Crystal & Symmetry & Method & Result \\
\hline
Zr3Ti3C4 & C2 & r2SCAN+D3(BJ)-ATM & volume of the unit cell 273.3 Å³; number of formula units Z 2; volume per atom 13.66 Å³ \\
YInP$_{2}$ & P4/mmm, tetragonal & SevenNet-l3i5 (machine-learned potential) & unit cell volume (4 atoms) 88.68 Å³; volume per atom 22.17 Å³ \\
In$_{3}$Bi & Fm-3m, cubic & PET-MAD-S 1.6 (machine-learned potential) & cell volume V 448.9 Å³; number of atoms in the cell 16 \\
Ba$_{2}$LiAgP$_{2}$ & C2/m, monoclinic & DFT-HSE06 & unit cell volume 618.5 Å³; number of atoms in the cell 24; volume per atom 25.77 Å³ \\
Pt$_{2}$Ge & I4/mmm, tetragonal & BEEF-vdW & volume of the conventional unit cell (Z = 2) 104.1 Å³ \\
LuScMn2Fe2C4 & C2 & MACE-MPA-0 (machine-learned potential) & unit cell volume 216.5 Å³; number of formula units Z 2 \\
Na$_{2}$PtH$_{4}$ & I4/mmm, tetragonal & DFT-r2SCAN & volume of the unit cell (Z = 2) 181.0 Å³ \\
CaPt$_{2}$SiGe & I4mm, tetragonal & LAK & unit cell volume (Z = 2) 186.4 Å³; volume per atom 18.64 Å³ \\
Sc$_{2}$PdCu & P4/mmm, tetragonal & PET-OMAD-S (machine-learned potential) & volume of the conventional unit cell (4 atoms) 67.80 Å³ \\
V5Mn4Pd & P4/mmm & DFT-r2SCAN & volume of the conventional unit cell (Z = 1) 136.0 Å³ \\
LaHTeS & Pm, monoclinic & DFT-PBEsol & unit-cell volume (8 atoms) 200.6 Å³ \\
BaGa2Se4 & I422 & rev-vdW-DF2 & conventional cell volume (Z = 2) 401.7 Å³ \\
LaY$_{6}$Ni & P-3m1, trigonal & DFT-r2SCAN & unit cell volume 251.5 Å³; number of atoms in the cell 8; volume per atom 31.44 Å³ \\
LaCoBe2 & R-3m & DFT-PBEsol & unit-cell volume (hexagonal axes, Z = 3) 184.6 Å³; volume per atom 15.38 Å³ \\
CsPbH & P2$_{1}$/m, monoclinic & DFT-r2SCAN & cell volume V (6 atoms) 216.2 Å³; volume per atom 36.03 Å³ \\
rock-salt VN & - & GFN1-xTB (tight binding) & volume of the conventional unit cell 66.17 Å³; number of atoms in the cell 8; volume per atom 8.271 Å³ \\